First-principles data

With r2SCAN, we obtain for strontium yttrium oxide (SrY₂O₄) (Cmcm, #63) a minimum yttrium–oxygen bond distance d_min of 2.20 angstrom and a minimum strontium–oxygen bond distance d_min of 2.44 angstrom.
With HSE06, we obtain for a Ce atom occupying a Si site in HfSiO₄ glass (remark: this method missed its lab check; a learned potential made the glass) a standard deviation over sites of the vertical charge transition level above the VBM, charge 0 to -1 of 0.45 eV and a standard deviation over sites of the vertical charge transition level above the VBM, charge -1 to 0 of 0.38 eV.
With r2SCAN+SOC, we obtain for CdC6O4Cl2·3H2O (C2/c) (remark: The undoped crystal's own electrons and holes change the coefficient by 10 μV/K or more up to 10¹⁸ per cm³ at 900 K, and the second set's often at heavier doping and lower temperature too. Those values hang on the gap, and on giving electrons and holes the same relaxation time. r2SCAN usually makes a gap too narrow. HSE06 gives these bands a gap of 2.11 eV; The holes are so heavy that they may hop rather than move in bands, which the calculation assumes) a Seebeck coefficient α (undoped, direction of maximum σ, T = 900 K) of 615 μV K⁻¹, a S (undoped, second-best conducting axis, 900 K) of -649 μV K⁻¹ and a S (undoped, third-best conducting axis, 900 K) of 765 μV K⁻¹.
With vdW-DF3-opt2, we obtain for CdCa₂PSb (Cmc2₁, #36) a calculated lowest direct band-gap energy E_dir of 0.710 eV.